| compound | space group | system | method | result |
|---|---|---|---|---|
| D022 VNi$_{3}$ | I4/mmm | +1.5% biaxial strain parallel to (001) | HSEsol | density of states within about 0.2 eV of the Fermi level 0.347 states/eV per atom; mean Fermi velocity 4.709 10⁵ m/s; energy relative to the unstrained cell 5.342 meV/atom; mean in-plane stress, positive in tension 5.256 GPa |
| K$_{3}$ZnMn$_{2}$F$_{9}$ | P-3m1 | - | r²SCAN+SOC | magnetic anisotropy constant -0.035 MJ/m³; magnetic anisotropy energy -0.023 meV per magnetic atom |
| Na$_{2}$AgAs | Cmcm | - | r²SCAN | electron mass (along c) 0.14 m_e; electron mass (along a) 0.61 m_e; electron mass (along b) 1.0 m_e |
| PbBi$_{3}$O$_{7}$ | C222$_{1}$ | - | r²SCAN | electrons per atom (filled shells, Pb 6s) 0.9; band centre from the valence band top (filled shells, Pb 6s) -7.57 eV; electrons per atom (filled shells, Pb 6p) 0.9; band centre from the valence band top (filled shells, Pb 6p) -4.15 eV; electrons per atom (filled shells, Bi 6s) 1.7; band centre from the valence band top (filled shells, Bi 6s) -8.62 eV |
| Hf3ZrSi2 | P-62m | - | r²SCAN | bulk modulus 142 GPa |
| CuBSeS | I2$_{1}$2$_{1}$2$_{1}$ | valence-band holes | r²SCAN+SOC | Seebeck coefficient at 300 K (doping 1e+18 per cm³) 520 μV/K; Seebeck coefficient at 300 K (doping 1e+19 per cm³) 331 μV/K; Seebeck coefficient at 300 K (doping 1e+20 per cm³) 189 μV/K; Seebeck coefficient at 300 K (doping 1e+21 per cm³) 102 μV/K |
| ZrTi$_{2}$ | C2/m | (310) slab | r²SCAN | work function 3.9 eV |
| SrB$_{2}$PtO$_{6}$ | R-3 | -2.4% biaxial strain parallel to (0001) | HSE06+BSE | energy of the lowest bright exciton 3.795 eV |
| Mg$_{2}$B$_{25}$ | P-4n2 | (110) slab, terminated by MgB$_{1.5}$ (out of MgB$_{2}$) over 2 B and, on the other side, terminated by 0.5 B (out of MgB$_{2}$) over 2 B | r²SCAN | mean surface energy 2.80 J/m²; mean tensile surface stress averaged over directions 0.4 N/m |
| FePSe | P2$_{1}$/c | - | r²SCAN | elastic constant (C44) 122 GPa; elastic constant (C55) 102 GPa; elastic constant (C66) 131 GPa; elastic constant (C15) 11.3 GPa; elastic constant (C25) -11.6 GPa; elastic constant (C35) -37.9 GPa |
| Mg2CdSe3 | Cmc21 | - | HSE06 | calculated band gap 2.9 eV |
| LaZrTa$_{3}$O$_{11}$ | P6$_{3}$22 | (21-30) slab | r²SCAN | surface energy 1.2 J/m2 |
| CuNiZrTe$_{3}$ | C2/m | - | r²SCAN | magnetic moment 0.0 μB/atom |
| Cs$_{2}$(OH)F | P2$_{1}$/m | - | r²SCAN | energy above hull 35 meV/atom; cohesive energy 3.43 eV/atom; density 4.29 g/cm³ |
| La$_{5}$Co$_{5}$Ga | Cmcm | - | r²SCAN | magnetic moment 0.0 μB/atom |
| zinc silicate (Zn$_{2}$SiO$_{4}$) | I-42m | uniaxial strain ε = -0.5% along [001] | rigid-ion Morse (force field) | energy relative to the unstrained cell 0.029 meV/atom; uniaxial stress, positive in tension -0.152 GPa |